DFT results

crystal; symmetry; functional; bulk modulus [GPa]
tetragonal Pt2TiMgSr; I-4m2; r2SCAN; 94
rhombohedral BiCaBaBr; R-3m; PBEsol; 29
SrPtAgGa2; P4/nmm; r2SCAN; 83
orthorhombic Sn4RhBa; Cmcm; r²SCAN+rVV10; 66
monoclinic C9H4FeN2O4; P21/c; r²SCAN+rVV10; 35
FeCo2Rh9; P4/mmm; r2SCAN; 249
Ba5In3HfTa3O18; P-1; r2SCAN; 165
tetragonal Ni6SiAs; P4/mmm; HSE06; 221